DFT results

crystal	symmetry	theory	result
RbNp2Br11	Ibam	r²SCAN+U	magnitude of the Np spin magnetic moment with spin-orbit coupling 2.30 Bohr magnetons
ZnRuSbO₆	P4₂nm	DFT-r2SCAN	magnitude of the Ru spin magnetic moment with spin-orbit coupling 1.53 Bohr magnetons
AmCd₃P₃	P6₃/mmc	DFT-r2SCAN	magnitude of the Am spin magnetic moment with spin-orbit coupling 5.87 Bohr magnetons
Li₄Au₃F₁₂	Im3̄	DFT-r2SCAN	magnitude of the Au spin magnetic moment with spin-orbit coupling 0.18 Bohr magnetons; total spin mag. moment incl. SO coupling 0.98 μB per formula unit